We ran HSE06 on tetragonal Mg₂HgTe₃ [#119] and found that its valence band complexity factor N_v*K* from HSE06 is 1.2, its smallest eigenvalue of the HSE06 hole effective mass tensor is 0.66 m_0, its maximum effective mass of holes over all directions with the HSE06 hybrid functional is 0.83 m_0, its smallest HSE06 direct gap between the top two valence bands near the band edge is 0.03 eV, its assured p-type complexity factor at the HSE06 level is 1.2 and its assured HSE06 hole DOS effective mass is 0.78 m_0.